Calculated properties

Calculations on NaNO3 (P4332) with derived from DFT (r2SCAN) yield an energy gap Eg of the r²SCAN calculation used as input to G₀W₀ of 4.40 eV.